Calculated properties

crystal  symmetry  functional  result
Na3Sc3CrSe8  R-3m, rhombohedral  DFT-r2SCAN  ΔE_hull 50 meV per atom; atomization energy per atom 4.16 eV per atom; density of states at the Fermi energy 0.24 per eV per atom; unrenormalised electronic heat capacity coefficient 8.5 mJ/(mol K²); density 4.14 g/cm^3
SrCuIn  P2_1/m, monoclinic  DFT-r2SCAN  ΔE_hull 63 meV per atom; atomization energy per atom 3.01 eV per atom; density of states at the Fermi energy 0.54 per eV per atom; unrenormalised electronic heat capacity coefficient 3.81 mJ/(mol K²); density 5.50 g/cm^3
Cs4NaAu3  Pmm2, orthorhombic  DFT-r2SCAN  ΔE_hull 43 meV per atom; atomization energy per atom 2.01 eV per atom; density of states at the Fermi energy 0.26 per eV per atom; unrenormalised electronic heat capacity coefficient 4.88 mJ/(mol K²); density 5.27 g/cm^3; formation energy with SOC -0.216 eV per atom
CoTiS2  Pnma, orthorhombic  DFT-r2SCAN  ΔE_hull 131 meV per atom; atomization energy per atom 4.87 eV per atom; density of states at the Fermi energy 0.22 per eV per atom; unrenormalised electronic heat capacity coefficient 2.04 mJ/(mol K²); density 4.63 g/cm^3
Rh5Pt4Ga4  I4/m, tetragonal  DFT-r2SCAN  ΔE_hull 35 meV per atom; atomization energy per atom 5.19 eV per atom; density of states at the Fermi energy 0.82 per eV per atom; unrenormalised electronic heat capacity coefficient 25.2 mJ/(mol K²); density 14.06 g/cm^3; formation energy with SOC -0.457 eV per atom
Mn6AlP4  P-6m2  DFT-r2SCAN  ΔE_hull 106 meV per atom; atomization energy per atom 3.80 eV per atom; density of states at the Fermi energy 0.45 per eV per atom; unrenormalised electronic heat capacity coefficient 11.7 mJ/(mol K²); density 5.75 g/cm^3
Sr3Pd4Ge2  C2/m, monoclinic  DFT-r2SCAN  ΔE_hull 41 meV per atom; atomization energy per atom 3.99 eV per atom; density of states at the Fermi energy 0.49 per eV per atom; unrenormalised electronic heat capacity coefficient 10.44 mJ/(mol K²); density 6.50 g/cm^3
Y2PdAs2  P63mc  DFT-r2SCAN  ΔE_hull 23 meV per atom; atomization energy per atom 5.10 eV per atom; density of states at the Fermi energy 0.14 per eV per atom; unrenormalised electronic heat capacity coefficient 1.60 mJ/(mol K²); density 6.55 g/cm^3
FeCo3  P6_3/mmc, hexagonal  DFT-r2SCAN  ΔE_hull 169 meV per atom; atomization energy per atom 4.65 eV per atom; density of states at the Fermi energy 1.17 per eV per atom; unrenormalised electronic heat capacity coefficient 11.04 mJ/(mol K²); density 8.73 g/cm^3
Ir2HfAl  P4/mmm, tetragonal  DFT-r2SCAN  ΔE_hull 52 meV per atom; atomization energy per atom 7.07 eV per atom; density of states at the Fermi energy 0.24 per eV per atom; unrenormalised electronic heat capacity coefficient 2.28 mJ/(mol K²); density 15.75 g/cm^3; formation energy with SOC -1.000 eV per atom
Ba2AgAuP2  P-6m2, hexagonal  r2SCAN+rVV10  ΔE_hull 1 meV per atom; atomization energy per atom 4.05 eV per atom; density of states at the Fermi energy 0.018 per eV per atom; unrenormalised electronic heat capacity coefficient 0.24 mJ/(mol K²); density 6.95 g/cm^3; formation energy with SOC -0.967 eV per atom
Pd3Pt2Al  Cmmm, orthorhombic  DFT-r2SCAN  ΔE_hull 9 meV per atom; atomization energy per atom 5.02 eV per atom; density of states at the Fermi energy 0.72 per eV per atom; unrenormalised electronic heat capacity coefficient 10.20 mJ/(mol K²); density 13.87 g/cm^3; formation energy with SOC -0.466 eV per atom
ScPd5Au6  Immm, orthorhombic  DFT-r2SCAN  ΔE_hull 26 meV per atom; atomization energy per atom 4.11 eV per atom; density of states at the Fermi energy 0.41 per eV per atom; unrenormalised electronic heat capacity coefficient 11.6 mJ/(mol K²); density 14.8 g/cm^3; formation energy with SOC -0.362 eV per atom
La7ReBr12  R-3, rhombohedral  r2SCAN+rVV10  ΔE_hull 29 meV per atom; atomization energy per atom 4.62 eV per atom; density of states at the Fermi energy 0.18 per eV per atom; unrenormalised electronic heat capacity coefficient 8.6 mJ/(mol K²); density 4.89 g/cm^3; formation energy with SOC -1.843 eV per atom
MnIBr4  C2/c, monoclinic  r2SCAN+U+rVV10  ΔE_hull 80 meV per atom; density of states at the Fermi energy 0.38 per eV per atom; unrenormalised electronic heat capacity coefficient 5.34 mJ/(mol K²); density 4.22 g/cm^3; formation energy with SOC -0.581 eV per atom
Pt5Zn6  Immm  DFT-r2SCAN  ΔE_hull 28 meV per atom; atomization energy per atom 3.96 eV per atom; density of states at the Fermi energy 0.22 per eV per atom; unrenormalised electronic heat capacity coefficient 5.6 mJ/(mol K²); density 13.87 g/cm^3; formation energy with SOC -0.541 eV per atom